[r2SCAN+U] PbMg14FeSi8O32 (space group P-1, #2) (remark: the magnetic order is undecided): magnetic moment = 4.00 μB/formula unit
[DFT-r2SCAN] Pd8H7 (space group Fm-3m, #225): magnetic moment per formula unit = 0.00 μB
[r2SCAN+rVV10] BaFe12O19 (space group P63/mmc): net moment = 20.00 μB/formula unit
[TASK] hexagonal gadolinium(III) oxide (remark: other calculations of this phase find no net moment): magnetic moment = 14.0 μB per formula unit
[r2SCAN+rVV10] CsBeH3 (space group Immm, #71): net magnetic moment = 0.00 μB per formula unit
[r2SCAN+rVV10] cobalt monoboride (CoB) (space group Pnma, #62): magnetic moment per formula unit = 0.00 μB
[DFT-r2SCAN] yttrium disilicide (YSi2) (space group Cmcm, #63): net magnetic moment = 0.00 μB per formula unit
[rVV10] WVSTe3 (space group P3m1, #156) (remark: another spin order may be lower): total spin moment = 0.92 μB per formula unit